InAl7As7P (Cm) was studied in DFT (PBEsol), where its unit cell volume (32 atoms) equals 742.5 Å³ and its volume per atom equals 23.20 Å³. Within PET-OMat-S (machine-learned potential), CoPd5Si3 (I-4m2) is found to have a unit cell volume of 270.8 Å³ and a number of atoms in the cell of 18. Zr2CN (P63/mmc) was studied in r2SCAN meta-GGA, where its volume of the conventional unit cell equals 103.3 Å³ and its number of atoms in the cell equals 8. SnCdPbSe3 (C2) was studied in PET-MAD-S 1.6 (machine-learned potential), where its volume of the unit cell equals 320.3 Å³, its number of atoms in the cell equals 12 and its volume per atom equals 26.69 Å³.